compound, space group, method, remark, result
Y4CuIn, C2/c, r2SCAN, -, magnetic moment per formula unit 0.54 μB
TiVB₂, Amm2, r2SCAN, -, magnetic moment 0.00 μB/formula unit
K₂Cu₂TeO₆, C2/m, r2SCAN, -, magnetic moment per formula unit 0.00 μB
HfPdCoGa, F4̄3m, rMS-RPBEl, other calculations of this phase find no net moment, net magnetisation per formula unit 1.76 Bohr magnetons
FePtPdNi, Pmmm, PBE, -, net moment per formula unit 4.65 μB
Zn4Ga5Al3O16, Pmma, r2SCAN, -, total spin moment 0.00 μB/formula unit
LiSmO₂, Pnma, PBEsol, 4f moments left out, net magnetic moment 0.00 μB per formula unit
ScInN2, P-4m2, r2SCAN, -, net magnetic moment 0.00 μB per formula unit
AuCOCl, Cmcm, r²SCAN+rVV10, -, magnetic moment 0.00 μB per formula unit
TiCo₂Pt, P4/mmm, r2SCAN, -, magnetic moment per formula unit 1.85 μB
Ca₁₆Zr₆TiSn₉N₃₂, C2/m, r2SCAN, -, total spin moment per formula unit 0.00 μB
Sr2Fe2O5, Ima2, r²SCAN+U, -, magnetic moment per formula unit 0.00 μB
KPt₂Cu₃, P6/mmm, r2SCAN, -, net moment per formula unit 0.00 μB
Mn₂Co₃Ga, Cmmm, r2SCAN, -, magnetic moment 0.00 μB/formula unit
Nb₂CSe₂, P3m1, r²SCAN+rVV10, -, magnetic moment 0.00 μB per formula unit
platinous sulfide (PtS), P4₂/m, r²SCAN+rVV10, -, net magnetic moment 0.00 μB per formula unit
Pr₃Pt₃Bi₄, I4̄3d, r2SCAN, 4f moments left out, magnetic moment 0.00 μB/formula unit
Np₂Ni₂In, P4/mbm, r2SCAN, not the ground state, total spin moment 7.41 μB per formula unit
Sc(OH)₂Br, P2₁/m, r2SCAN, -, total spin moment 0.00 μB per formula unit
IrSbPS₄Br₃, P1̄, r²SCAN+rVV10, -, net moment 0.00 μB/formula unit
AcNbO₄, Cmc2₁, r2SCAN, -, magnetic moment 0.00 μB per formula unit
CuPt-ordered GaAlAs₂, R3m, r²SCANh, -, total magnetic moment 0.00 μB/formula unit
D03 Fe₃Ga, -, WC, -, total spin moment 6.18 μB per formula unit
dilead trioxide (Pb₂O₃), R3̄c, r2SCAN, -, magnetic moment per formula unit 0.00 μB
MnFePd₆, Fm3̄m, PBE, another spin order may be lower, magnetic moment 4.53 μB per formula unit
Ti₃Pd₂InO, Fd3̄m, PBEsol, -, net magnetic moment 0.00 μB per formula unit
HgGaF₅, C2/c, r²SCAN+rVV10, -, net moment per formula unit 0.00 μB
Al₁₆SbAs₁₅S₄₈, Cm, optB86b-vdW, -, total magnetic moment per formula unit 0.00 μB
CsPdBr₃, Fmmm, r²SCAN+rVV10, -, net magnetic moment 0.00 μB per formula unit
PbBi₂O₆, P4₂/mnm, HSE06, -, total magnetic moment 0.00 μB/formula unit
MgCrO3, Cmcm, r2SCAN, another spin order may be lower, magnetic moment 2.0 μB per formula unit
FeB3, Pmm2, r2SCAN, -, net moment per formula unit 0.1 μB